Calculated properties

formula, space group, functional, result
Rb2NbSeBr3Cl2, Fmm2, r2SCAN, cell volume V 1146 Å³; number of formula units Z 4; volume per atom 31.84 Å³
B1 YSe, -, LDA, cell volume (Z = 4) 179.1 Å³
Ce1 P1 S1, No. 62, r2SCAN, unit-cell volume (Z = 8) 535.7 Å³
Nb1 Ni2 Si2 Ta1, No. 31, PBEsol, conventional cell volume (12 atoms) 158.2 Å³
As1 Pd1 Tm2, No. 11, r2SCAN, unit cell volume (8 atoms) 171.8 Å³
Sc2GaAl, Fm-3m, PBEsol, volume of the conventional unit cell 295.0 Å³; number of formula units Z 4
Ga1 In1 N2, No. 115, GFN1-xTB (tight binding), volume of the conventional unit cell 59.34 Å³; number of formula units Z 1
H1 Se2 Ta1, No. 160, rev-vdW-DF2, unit cell volume (hexagonal axes) 203.6 Å³; number of formula units Z 3
inverse trirutile Cr2WO6, P42/mnm, r2SCAN+U, unit cell volume (18 atoms) 187.2 Å³
Cs2ScZr5N8, P-3m1, r2SCAN+rVV10, unit cell volume 231.8 Å³; number of formula units Z 1
Sc1 Sn1 Y1, No. 139, LDA, cell volume 296.9 Å³; number of atoms in the cell 12
Ag1 Cl6 Cs2 Gd1, No. 225, r2SCAN+rVV10, volume of the unit cell 1217 Å³; number of formula units Z 4; volume per atom 30.43 Å³